DFT results

| crystal | symmetry | functional | result |
|---|---|---|---|
| Ac4 Li1 O8 Rh1 | Cmmm, no. 65 | r2SCAN | splitting between the top valence band and the next same-spin band 0.52 eV |
| SrEuI4 | P2/m | r2SCAN+rVV10 shifted to the HSE06 gap | long-wavelength index of refraction 1.83; ion-clamped dielectric constant 3.34; refractive index at a wavelength of 589 nm 1.87; long-wavelength birefringence 0.033; optical birefringence at 589 nm 0.043; Abbe no. 24 |